Computed values

r2SCAN+U predicts that MgFeTi₄O₁₀ (Amm2) has an isochoric specific heat at 298 K of 0.685 J/(g K).
r2SCAN+rVV10 predicts that Li₂SrSe₂ (P3̄m1) has a volume of 22.9 Å³/atom.
TPSS gives L10 NiFe (+1.5% uniaxial strain along [100]) a calculated band gap of 0.00 eV.
r2SCAN+U shifted to the HSE06 gap predicts that La₄Co₃RuO₁₂ (P1̄) has a calculated onset above band gap of 0.09 eV, an onset of direct absorption at 10 per μm of 2.01 eV, a direct absorption at 589 nm of 13 per μm and an efficiency of an ideal solar cell 0.5 μm thick by direct absorption of 25.4 %.
r2SCAN+rVV10 gives Ca₂YRh (Amm2) an interband ε2 (0.5 eV) of 66, an interband ε2 (0.75 eV) of 50, an interband ε2 (1 eV) of 29, an interband ε2 (1.25 eV) of 26, an interband ε2 (1.5 eV) of 16 and an interband ε2 (2 eV) of 11.
r2SCAN predicts that Zr₂CrRh (P4/mmm) has an electrons per atom (filled shells, Zr 4d) of 3.0, a band centre from the Fermi level (filled shells, Zr 4d) of -2.34 eV, an electrons per atom (filled shells, Cr 3d) of 5.1, a band centre from the Fermi level (filled shells, Cr 3d) of -1.77 eV, an electrons per atom (filled shells, Rh 4d) of 8.3 and a band centre from the Fermi level (filled shells, Rh 4d) of -3.16 eV.
r2SCAN predicts that CuAu5 (Amm2) has a states at Fermi level with spin-orbit coupling of 0.29 per eV per atom.
HSE06 predicts that LiMoO₂(AsO₄) (P2₁) has a calculated band gap of 4.05 eV.
r2SCAN+rVV10 shifted to the HSE06 gap gives C₁₇H₁₄CuN₃S (P1̄) a refractive index at 589 nm (at 53° from c) of 1.86, a refractive index at 589 nm (at 19° from b) of 2.05 and a refractive index at 589 nm (at 38° from c) of 2.43.
r2SCAN predicts that LuAlO₃ perovskite has an electron Frohlich coupling of 1.93, an electron polaron binding of 155 meV, a hole Frohlich coupling of 4.66, a hole polaron binding of 391 meV and a mean longitudinal polar phonon of 78 meV.
r2SCAN gives Ta2NiRu5B2 (P4/mbm) an electrons per atom (filled shells, B 2p) of 2.5 and a band centre from the Fermi level (filled shells, B 2p) of -4.80 eV.
r2SCAN+rVV10 predicts that CsSmZnTe₃ (Cmcm) (remark: without LO-TO splitting) has a highest zone-center phonon frequency of 186 cm-1.